First-principles data

At the r2SCAN meta-GGA level, CaEuAgSi3 (space group Fmmm) shows a net magnetic moment of 0.00 μB per formula unit.
At the DFT-LDA level, FePtAgNi5 (space group P4/mmm) (remark: another spin order may be lower) shows a total spin moment of 5.97 μB per formula unit.
According to r2SCAN meta-GGA, Ti2RuFe2IrZn2 (space group P-4m2) (remark: doubtful; another spin order may be lower) has a magnetic moment of 3.12 μB/formula unit.
At the r2SCAN meta-GGA level, Mn2Fe7Si3 (space group P21/m) shows a net magnetic moment of 22.67 μB/formula unit.